With r2SCAN meta-GGA, we obtain for orthorhombic Ga2SbAsSe2 in Pbam a mass density of 5.00 g/cm³ and a cohesive energy of 3.18 eV/atom.
With r2SCAN meta-GGA, we obtain for cubic Ra2YMoO6 in Fm-3m (remark: without LO-TO splitting) a maximum zone-center phonon frequency (no LO-TO splitting) of 750 cm-1.
Calculations on MgAl2C2(0001) [P-3m1] with a MoSe2(0001) [P63/mmc] overlayer with r²SCAN+rVV10 with HSE06 band edges yield a valence band offset Ev(MoSe2) − Ev(MgAl2C2) of -0.75 eV and a conduction band offset Ec(MoSe2) − Ec(MgAl2C2) of -1.88 eV.
Calculations on half-Heusler LaPdBi with r²SCAN+rVV10 yield a per-axis rms displacement of La atoms from equilibrium at 298 K of 0.082 Å, a per-axis rms displacement of Pd atoms from equilibrium at 298 K of 0.109 Å and a per-axis rms displacement of Bi atoms from equilibrium at 298 K of 0.083 Å.
With HSE06 hybrid DFT, we obtain for a vacant tin site (Vac_Sn) in tetragonal Cu4CdZnSn2S8 in P-42m (1d site at (0.5, 0.5, 0)) a (+/0) thermodynamic transition level above the valence band edge of 0.67 eV, a (+/0) thermodynamic transition level below the conduction band edge of 0.47 eV, a (0/-) thermodynamic transition level above the valence band edge of 1.04 eV, a (0/-) thermodynamic transition level below the conduction band edge of 0.10 eV, a (-/2-) thermodynamic transition level above the valence band edge of 1.07 eV and a (-/2-) thermodynamic transition level below the conduction band edge of 0.07 eV.
Calculations on Tm in Fm-3m with r2SCAN meta-GGA yield an elastic modulus c11 of 58.4 GPa, an elastic modulus c12 of 32.3 GPa and an elastic modulus c44 of 30.1 GPa.
Calculations on interstitial H in Mg3HgTe4 in P-43m with HSE06 hybrid DFT yield a (+/-) thermodynamic transition level above the valence band edge of 1.44 eV and a (+/-) thermodynamic transition level below the conduction band edge of 0.55 eV.
With r²SCAN+rVV10 with HSE06 band edges, we obtain for arsenic substituting for selenium (As_Se) in tetragonal Cu2MoSe4 in P-42m a (+/0) thermodynamic transition level above the valence band edge of 0.14 eV, a (+/0) thermodynamic transition level below the conduction band edge of 1.21 eV, a (0/-) thermodynamic transition level above the valence band edge of 0.88 eV and a (0/-) thermodynamic transition level below the conduction band edge of 0.47 eV.
Calculations on monoclinic CaFe2Cl6 in C2/m with r²SCAN+U+rVV10 yield an E_hull of 29 meV atom⁻¹ and a mass density of 2.85 g/cm³.
With r²SCAN + SOC, we obtain for holes in irarsite (IrAsS) in P213 a maximum power factor divided by relaxation time at room temperature of 20 ×10¹⁰ W/(m K² s), a maximum power factor divided by relaxation time at 600 K of 52 ×10¹⁰ W/(m K² s) and a maximum power factor divided by relaxation time at 900 K of 74 ×10¹⁰ W/(m K² s).
With r2SCAN meta-GGA, we obtain for tetragonal Rh2CoIn in I4/mmm (remark: doubtful: the cell isn't fully relaxed) a bulk modulus K of 187 GPa.
Calculations on MgLaNi2P2 in P-3m1 with PBEsol+U yield a V/N of 15.6 Å^3/atom.
Calculations on orthorhombic CdSnAs2 in Ama2 ((001) in-plane biaxial strain of -0.75%) with PET-MAD-S 1.6 (machine-learned potential) yield a V/N of 28.3 Å^3/atom.
Calculations on carbon substituting for silicon (C_Si) in amorphous Al25Si12.5O62.5 (mean of the individual site values) with HSE06 hybrid DFT (remark: this method missed its lab check; a learned potential made the glass; HSE06 spreads holes too much in silica; only 3 of 6 sites gave a value) yield an unrelaxed charge transition level from E_VBM, -2 → -1 in the -2 geometry of 1.39 eV and an EC − Et, vertical transition -2 → -1 of 4.41 eV.
With r2SCAN meta-GGA, we obtain for monoclinic Sr2Ac3PaN6 in C2/m a Bader volume averaged over Sr sites of 18.0 Å^3, a Bader volume averaged over Ac sites of 23.4 Å^3, a Bader volume averaged over Pa sites of 17.6 Å^3 and a Bader volume averaged over N sites of 17.8 Å^3.
Calculations on triclinic Cr3Si4O12 in P1 with r²SCAN+U+rVV10 yield a V/N of 11.7 Å^3/atom.